| Formula | Space group | System | Method | Result |
|---|---|---|---|---|
| (2 1 0)-oriented HfP2 surface | No. 62 | - | PET-MAD, on a structure that it relaxed and DFT didn't | adsorption energy of H by a learned potential, which relaxed the structure -0.08 eV |
| 1T-ZrTe2 | P-3m1 | (0001) surface | PET-MAD, on a structure that it relaxed and DFT didn't | adsorption energy of H by a learned potential, which relaxed the structure 0.73 eV; adsorption energy of CO by a learned potential, which relaxed the structure -0.06 eV; adsorption energy of H less that of CO by a learned potential, which relaxed the structure 0.79 eV |
| LaPtSi | I41md | (112) surface | learned potential, on a structure that it relaxed and DFT didn't | adsorption energy of H by a learned potential, which relaxed the structure -0.55 eV; adsorption energy of CH3 by a learned potential, which relaxed the structure 0.04 eV; adsorption energy of H less that of CH3 by a learned potential, which relaxed the structure -0.59 eV |
| Ru3P2 | P-3m1 | (0001) surface | learned potential, on a structure that it relaxed and DFT didn't | adsorption energy of H by a learned potential, which relaxed the structure -0.25 eV; adsorption energy of CH3 by a learned potential, which relaxed the structure 0.22 eV; adsorption energy of H less that of CH3 by a learned potential, which relaxed the structure -0.48 eV |